Computed values

compound & space group & theory & result \\
\hline
ClCs$_{2}$O$_{2}$ & C2/m & r2SCAN+rVV10 & magnetisation μ$_{0M}$ 0.089 T \\
AgAsLa$_{2}$ & Cmcm & r2SCAN+rVV10 & magnetisation μ$_{0M}$ 0.028 T; spin polarisation at the Fermi level -34 % \\
InMoO$_{6}$Sr$_{2}$ & P2$_{1}$/c & r2SCAN+U & magnetisation μ$_{0M}$ 0.088 T \\
ZrV3S6 & P6322 & r2SCAN & magnetisation μ$_{0M}$ 0.064 T; spin polarisation at the Fermi level 100 % \\
CsNiUS3 & Cmcm & r2SCAN+rVV10 & magnetisation μ$_{0M}$ 0.077 T; spin polarisation at the Fermi level 100 % \\
AgSr$_{3}$ & Cmcm & r2SCAN & magnetisation μ$_{0M}$ 0.009 T; spin polarisation at the Fermi level 4 % \\
Ac$_{4}$Al$_{3}$O$_{12}$V & Im-3m & r2SCAN+U & magnetisation μ$_{0M}$ 0.099 T \\
Li2NpPuS4 & P2/m & r2SCAN & magnetisation μ$_{0M}$ 0.61 T \\
Co$_{9}$La$_{2}$Zr & R-3m & r2SCAN & magnetisation μ$_{0M}$ 0.75 T; spin polarisation at the Fermi level -51 % \\
Ir$_{5}$Ti$_{4}$Y & P4/mmm & r2SCAN & magnetisation μ$_{0M}$ 0.025 T; spin polarisation at the Fermi level 3 % \\
Cl$_{9}$K$_{2}$Zr$_{3}$ & C2/m & r2SCAN+rVV10 & magnetisation μ$_{0M}$ 0.063 T \\
Cr$_{3}$FO$_{12}$Sr$_{5}$ & P6$_{3}$ & r2SCAN+U & magnetisation μ$_{0M}$ 0.11 T \\